Computed values

Q: What does r²SCAN give for SrCa3S4 (Cmmm, no. 65) (absolute temperature 600 K)?
A: The lattice thermal conductivity (κl) along [100] is 4.8 W/(m K), the b-direction phonon thermal conductivity kph is 4.2 W/(m K) and the κL,c is 5.5 W/(m K).

Q: What does r2SCAN with HSE06 band edges give for S on N's site in BaSi2O2N2 (Pbcn)?
A: The (+/0) CTL above the VBM is 4.40 eV and the (+/0) CTL below the CBM is 0.03 eV.

Q: What does r2SCAN+rVV10 give for Tl2PuS3 (P21/m)?
A: The cell volume per atom is 27.4 Å³ per atom.

Q: What does PBEsol give for Pt2Co3Ni2Al7 (P2/m, no. 10)?
A: The magnetization M is 0.12 μ_B/atom.

Q: What does r2SCAN+rVV10 give for K2GeSe3 (P-1, no. 2) (absolute temperature 300 K)?
A: The median phonon mean free path for heat conduction is 9.5 nm, the v_median of heat-carrying phonons is 1.4 km/s and the τ_median of heat-conducting phonons is 5.5 ps.

Q: What does PBEsol+D3 give for Ga2AlP3 (Cm, no. 8) (external pressure of 3 GPa)?
A: The theoretical minimum direct energy gap is 1.572 eV.

Q: What does r²SCAN give for Ta4ZnGeC2 (P-6m2, no. 187)?
A: The mean net atomic charge of Ta from Bader analysis is 1.42 e, the mean net atomic charge of Zn from Bader analysis is -0.65 e, the mean net atomic charge of Ge from Bader analysis is -0.98 e and the mean net atomic charge of C from Bader analysis is -2.03 e.

Q: What does r²SCAN give for RuIrGa2 (P4/mmm, no. 123)?
A: The imaginary dielectric function ε2 (interband only) at 0.5 eV is 31, the imaginary dielectric function ε2 (interband only) at 0.75 eV is 19, the imaginary dielectric function ε2 (interband only) at 1 eV is 9.9, the imaginary dielectric function ε2 (interband only) at 1.25 eV is 7.6, the imaginary dielectric function ε2 (interband only) at 1.5 eV is 8.1 and the imaginary dielectric function ε2 (interband only) at 2 eV is 10.

Q: What does PBEsol give for Fe2AlSi (P4/mmm, no. 123) ((100) biaxial strain, ε = -3.6%)?
A: The cell volume per atom is 10.3 Å³ per atom.

Task: estimate the HSE06 with spin–orbit coupling result for electron carriers in palmierite (K2Pb(SO4)2).
Answer: 600 K Seebeck coefficient when doped to 1e+18 carriers per cubic centimeter -776 uV/K, 600 K Seebeck coefficient when doped to 1e+19 carriers per cubic centimeter -578 uV/K, 600 K Seebeck coefficient when doped to 1e+20 carriers per cubic centimeter -380 uV/K and 600 K Seebeck coefficient when doped to 1e+21 carriers per cubic centimeter -182 uV/K

Q: What does r²SCAN give for Sr3PtCu (P21/m, no. 11)?
A: The shortest Pt–Cu distance is 2.55 angstrom, the shortest Sr–Pt distance is 3.05 angstrom and the shortest Sr–Cu distance is 3.11 angstrom.

Q: What does r2SCAN+U+rVV10 give for Ti2I3Br3 (P-62m)?
A: The mean-field estimate of the ordering temperature is 544 K, the Curie–Weiss θ is -589 K, the magnon bandwidth is 266 meV and the highest magnon speed is 130 km/s.